We ran r2SCAN meta-GGA on MgCd2ZnO4 (Imma) and found that its vibrational free energy (50 K) is 50 meV/atom, its vibrational free energy (100 K) is 48 meV/atom, its vibrational free energy (200 K) is 37 meV/atom, its vibrational free energy (298 K) is 17 meV/atom, its vibrational free energy (600 K) is -85 meV/atom and its vibrational free energy (1000 K) is -277 meV/atom.
When InAl2P3 (Cc) is calculated with r2SCAN meta-GGA, the vibrational free energy (50 K) is 51 meV/atom, the vibrational free energy (100 K) is 48 meV/atom, the vibrational free energy (200 K) is 36 meV/atom, the vibrational free energy (298 K) is 16 meV/atom, the vibrational free energy (600 K) is -87 meV/atom and the vibrational free energy (1000 K) is -280 meV/atom.
We ran r2SCAN+rVV10 on SiSeS (Ima2) and found that its vibrational free energy (50 K) is 47 meV/atom, its vibrational free energy (100 K) is 43 meV/atom, its vibrational free energy (200 K) is 25 meV/atom, its vibrational free energy (600 K) is -121 meV/atom and its vibrational free energy (1000 K) is -338 meV/atom.
When MgHg2CdS4 (I-42m) is calculated with r2SCAN+rVV10, the vibrational free energy (50 K) is 32 meV/atom, the vibrational free energy (100 K) is 25 meV/atom, the vibrational free energy (200 K) is 2 meV/atom, the vibrational free energy (298 K) is -32 meV/atom, the vibrational free energy (600 K) is -179 meV/atom and the vibrational free energy (1000 K) is -432 meV/atom.